formula	space group	functional	αV/3 (300 K, r2SCAN+U) [ppm/K]	mean αL (r²SCAN+U, 300–1000 K) [ppm/K]	r2SCAN+U Grüneisen parameter γ at 300 K	thermal pressure coefficient (∂P/∂T)_V at 300 K (r2SCAN+U) [MPa/K]
Bi2CuO4	P4/ncc	r2SCAN+U, quasi-harmonic to first order	8.5	9.3	0.68	1.53